DFT results

compound	symmetry	case	method	remark	result
α-FeSi2 on AlAs(001)	-	-	DFT-r2SCAN	-	interface energy per unit area 2.41 J/m^2
Y<sub>2</sub>SbTe	R3m	-	PET-MAD-S 1.6 (machine-learned potential)	-	formation energy -1.47 eV atom⁻¹
half-Heusler HoAuSn	-	negative charge carriers (e⁻)	DFT-HSE06	-	maximum PF/τ at 300 K 15 ×10¹⁰ W/(m K² s); maximum PF/τ at 600 K 37 ×10¹⁰ W/(m K² s); maximum PF/τ at 900 K 60 ×10¹⁰ W/(m K² s)
SrInAlO<sub>4</sub>	Pnma	-	r2SCAN+rVV10	-	mass per unit volume 4.83 g/cc; crystal binding energy relative to isolated atoms 5.60 eV atom⁻¹
Sb2(HPO3)3	P-1	-	DFT-r2SCAN	-	nearest-neighbour bond length d(H–P) 1.39 angstrom; nearest-neighbour bond length d(P–O) 1.52 angstrom; nearest-neighbour bond length d(Sb–O) 2.00 angstrom
non-crystalline Sn<sub>0.63</sub>Ge<sub>0.27</sub>Zn<sub>0.1</sub>O<sub>1.9</sub>	-	-	r2SCAN+rVV10	a learned potential made the glass	Cahill–Pohl κ<sub>min</sub> at 300 K 0.94 W/m-K; Cahill minimum lattice thermal conductivity κ<sub>min</sub> at high temperature 1.0 W/m-K; longitudinal speed of sound 4.96 km/s; shear wave velocity 2.61 km/s
Ti<sub>4</sub>AuAg	P4/mmm	-	DFT-r2SCAN	-	lowest ω<sub>opt</sub>(Γ) (< 0 if imaginary) 72.19 1/cm
CuGa<sub>12</sub>Al<sub>6</sub>	R-3	-	DFT-r2SCAN	-	Re ε<sub>r</sub> at 633 nm wavelength -35; imaginary part of the dielectric constant at a wavelength of 633 nm 30
LaMgSi	P4/nmm	-	DFT-r2SCAN	-	volume-normalised absorption cross-section of a small spherical particle in water over 400–700 nm 10 μm²/μm³; volume-normalised absorption cross-section of a small spherical particle in water over 700–1350 nm 3.3 μm²/μm³
ZrNb<sub>2</sub>Fe<sub>5</sub>	R-3m	-	DFT-r2SCAN	-	largest atom-resolved magnetic moment 2.56 Bohr magnetons; saturation magnetization 1.05 T; magnitude of the spin polarization at the Fermi level 13 %; energy by which FM order is favored over the best competing order 49.5 meV per magnetic atom
La<sub>4</sub>Bi<sub>2</sub>S<sub>9</sub>	Pnma	Bi on the S site, 4c (0.44, 0.25, 0.21)	r2SCAN+rVV10 with HSE06 band edges	further charges may be stable	PL FWHM (300 K, hole capture, initial charge -1) 0.34 eV
Ca<sub>3</sub>LaSn<sub>2</sub>	Pmc2<sub>1</sub>	-	DFT-r2SCAN	-	nearest-neighbour bond length d(Ca–Sn) 3.18 angstrom; nearest-neighbour bond length d(La–Sn) 3.36 angstrom
AgCu<sub>2</sub>PSe<sub>4</sub>	I-42m	-	DFT-r2SCAN	-	V<sub>zz</sub>(Ag) 8.41 ×10²¹ V/m²; asymmetry parameter of the electric field gradient at Ag 0.00; V<sub>zz</sub>(Cu) -0.49 ×10²¹ V/m²; asymmetry parameter of the electric field gradient at Cu 0.00; absolute value of eQV_zz/h at the copper nucleus 2.59 MHz; highest nuclear quadrupole resonance frequency of copper 1.30 MHz
FePd<sub>6</sub>Ru	P4/mmm	-	MACE-MPA-0 (machine-learned potential)	-	bulk modulus 179 GPa
HfZr4CN4	R3m	+1% uniaxial strain along [1-100]	DFT-r2SCAN	-	atomic volume 12.2 A^3/atom
Ba2CaPt7Al2	R-3m	-	DFT-r2SCAN	-	shear elastic modulus 45.6 GPa; Young's modulus E 121 GPa; Poisson coefficient 0.33; mass per unit volume 12.2 g/cc; bulk modulus (K) 116 GPa; universal anisotropy factor A<sub>U</sub> 0.27